Calculated properties

When tetragonal NaInGa2S4 (space group I4/m, no. 87) is calculated with HISS, the calculated E_g is 2.21 eV.

When Cs2RbMo3F12 (space group R-3m) is calculated with DFT-HSE06, the calculated E_g is 3.36 eV.

When Ca2FeAgN (space group P4/mmm) is calculated with DFT-HSE06, the calculated E_g is 0.00 eV.

We ran DFT-r2SCAN on tetragonal CaNiZnGe2 (space group I-4m2, no. 119) and found that its calculated E_g is 0.00 eV.

When trigonal BaAg2SnSb2 (space group P-3m1, no. 164) is calculated with DFT-HSE06, the calculated E_g is 0.00 eV.

We ran DFT-HSE06 on Ag2BeSnSe4 (space group I-42m) and found that its calculated E_g is 0.73 eV.

We ran DFT-r2SCAN on orthorhombic TaNbN2 (space group Pmma, no. 51) (1 + 1 superlattice) and found that its calculated E_g is 0.00 eV.

We ran DFT-PBEsol on Sc4WMn5 (space group P4/mmm) (spins alternating (110) planes) and found that its calculated E_g is 0.00 eV.

When SbPbF7 (space group P-1) is calculated with DFT-HSE06, the calculated E_g is 5.52 eV.

We ran r²SCAN+U on monoclinic SrIn2NpBr8 (space group P2/m, no. 10) and found that its calculated E_g is 0.77 eV.

We ran M06-SX on As4Te3 (space group R-3m) and found that its calculated E_g is 0.00 eV.

When monoclinic Sr3Ca3Ge10 (space group C2, no. 5) is calculated with DFT-HSE06, the calculated E_g is 0.00 eV.

We ran DFT-HSE06 on FeRhI6 (space group P-31m) and found that its calculated E_g is 1.58 eV.

When triclinic Na3Si3N5 (space group P-1, no. 2) is calculated with DFT-HSE06, the calculated E_g is 4.30 eV.

We ran r²SCAN+rVV10 on trigonal HgTe4 (space group P3_121, no. 152) and found that its calculated E_g is 0.87 eV.

We ran DFT-HSE06 on tetragonal CdZrN2 (space group I4_1/amd, no. 141) and found that its calculated E_g is 1.54 eV.